monoclinic Ba4Ca2SnGeTe8 (space group C2/m), sheared by +3% between the [001] and [010] axes; DFT-LDA (remark: doubtful); electron effective mass: 0.26 m0
orthorhombic SrBF5 (space group Amm2); hybrid DFT (HSE06); electron effective mass: 0.55 m0
monoclinic AgMoO2(PO4) (space group P21/c); DFT (r2SCAN); electron effective mass: 7.80 m0
ZnFeGe2O6 (space group C2/c); r²SCAN+U; electron effective mass: 0.34 m0
orthorhombic YAuSe2 (space group Pmn21); r²SCAN+rVV10; electron effective mass: 0.37 m0
cubic H8PNF2 (space group F-43m); AM05; electron effective mass: 0.77 m0
trigonal Li6HfTi2N6 (space group P-3); DFT (r2SCAN); electron effective mass: 1.00 m0
orthorhombic C2H8Mn2N2Se2 (space group Pbca); r²SCAN+rVV10; electron effective mass: 10.00 m0
orthorhombic CsLiSO4 (cesium lithium sulfate) (space group Pnma); DFT (r2SCAN); electron effective mass: 0.52 m0
orthorhombic Eu3CmV4O16 (space group C222); DFT (r2SCAN); electron effective mass: 47.00 m0
orthorhombic CsK2HgCl5 (space group Immm); r²SCAN+rVV10; electron effective mass: 0.75 m0
monoclinic Rb2Mn(SO4)2·6H2O (space group P21/c); r²SCAN+U; electron effective mass: 0.52 m0
monoclinic CsRbCO3 (space group C2/c); DFT (r2SCAN); electron effective mass: 0.50 m0
rhombohedral As2Sb2S3Se3 (space group R3m); r²SCAN+D3(BJ); electron effective mass: 0.30 m0
Hf2Pt3S7Se3 (space group Cm), sheet, 2 layers; r²SCAN+rVV10; electron effective mass: 0.48 m0
Ca2Ti6O11N2 (space group Cm); DFT (r2SCAN); electron effective mass: 1.90 m0
Na2ScO6Cl (space group R-3); DFT (PBEsol) (remark: doubtful: two programs disagree under PBEsol); electron effective mass: 0.93 m0
InUS4 (space group P2/m); r²SCAN+rVV10; electron effective mass: 26.00 m0
triclinic Rb2Na4P6O18·6H2O (space group P-1); DFT (r2SCAN); electron effective mass: 0.53 m0
trigonal NaPbTlBr6 (space group P312); DFT (PBEsol); electron effective mass: 0.63 m0
rhombohedral In6TeO12 (space group R-3); DFT (r2SCAN); electron effective mass: 0.22 m0
monoclinic SnVBr4 (space group P2/m); r²SCAN+U+rVV10; electron effective mass: 1.10 m0
monoclinic C4H6Mn2O6 (space group P21/c); r²SCAN+U+rVV10; electron effective mass: 1.70 m0
tetragonal BaLaNiRuO6 (space group I-4); r²SCAN+U; electron effective mass: 6.80 m0
Ba3CaTi2O8 (space group P-3m1); DFT (r2SCAN); electron effective mass: 1.60 m0
LaHBrI (space group R3m); DFT-LDA; electron effective mass: 1.06 m0
orthorhombic La2CuInS5 (space group Cmc21); DFT (r2SCAN); electron effective mass: 0.35 m0
triclinic In2SeS5 (space group P1); HSE06+D3(BJ); electron effective mass: 0.40 m0
monoclinic LaBSe3 (space group P21/c); DFT (r2SCAN); electron effective mass: 2.30 m0
monoclinic Cu2CdSiSe3Te (space group Cm); hybrid DFT (HSE06); electron effective mass: 0.13 m0
orthorhombic Fe5O7F3 (space group Pmn21); r²SCAN+U; electron effective mass: 3.90 m0
PdF2 (space group P21/c); r²SCAN+rVV10; electron effective mass: 2.40 m0